DFT results

Crystal & Space group & Case & Functional & Remark & Result \\
\hline
B2 ReTi & - & - & DFT-r2SCAN & - & electronic DOS at the Fermi energy 0.71 per eV per atom \\
rhombohedral Sb₂Se₅W & R3m, #160 & - & r2SCAN+rVV10 & the magnetic order is undecided & largest atom-resolved magnetic moment 0.21 μ_B; saturation magnetic polarisation J_s 0.02 T; magnitude of the spin polarization at the Fermi level 13 %; lowest energy among non-FM spin configurations, referenced to FM 0.0 meV per magnetic atom \\
cubic SbSnTi₆ & Pm3̄, #200 & - & DFT-r2SCAN & - & atomic volume 18.1 Å3/atom \\
BaPtH3 & C2/c & - & an optimally tuned hybrid with spin-orbit coupling & - & theoretical energy band gap 2.04 eV \\
orthorhombic Te₃Zr & Cmcm, #63 & - & r2SCAN+rVV10 & - & average volume of zirconium atoms by Bader partitioning 15.0 Å3; average volume of tellurium atoms by Bader partitioning 35.0 Å3 \\
MgIn6Sn5 & Cmmm & - & DFT-r2SCAN & - & interband contribution to ε_2 at 0.5 eV 201; interband contribution to ε_2 at 0.75 eV 108; interband contribution to ε_2 at 1 eV 67; interband contribution to ε_2 at 1.25 eV 47; interband contribution to ε_2 at 1.5 eV 38; interband contribution to ε_2 at 2 eV 19 \\
tetragonal FeTa₃ & P4/mmm, #123 & - & DFT-r2SCAN & - & hyperbolic spectral bandwidth Δ(ħω) 0.00 eV; average interband ε₂ between 800 and 2500 nm 49 \\
orthorhombic In₂MnPd₅ & Fmmm, #69 & - & DFT-r2SCAN & - & elastic constant C11 181 GPa; elastic constant C12 146 GPa; elastic constant C13 96.7 GPa; elastic constant C22 172 GPa; elastic constant C23 125 GPa; elastic constant C33 222 GPa \\
rhombohedral HfMoNb₄Ti₂(011̄5) slab & R3̄m, #166 & - & DFT-PBEsol & - & surface energy σ 2.36 J/m2 \\
orthorhombic CsCuMgSe₂ & Cmme, #67 & - & DFT (LDA) & - & conduction-band effective mass 0.34 m₀ \\
tetragonal AlHf₂Ni₄Si₃ & P4̄m2, #115 & - & DFT-r2SCAN & - & atomic volume 13.6 Å3/atom \\
orthorhombic ordered PbZr₀.₂Ti₀.₈O₃ & Cmm2, #35 & N replacing O, 8f site, fractional coordinates 0.25, 0.35, 0.35 & r2SCAN with HSE06 band edges & - & zero-phonon line (ZPL) for electron capture at q = 0 2.64 eV; lattice reorganization energy λ (e⁻ capture, initial q = 0) 0.88 eV; mean phonon energy ħω for electron capture at q = 0 54 meV; Huang–Rhys factor S (lower bound, electron capture, q = 0) 16.4; classical nonradiative multiphonon (NMP) barrier for electron capture in charge state 0 0.87 eV; emission peak energy for radiative electron capture in charge state 0 1.75 eV \\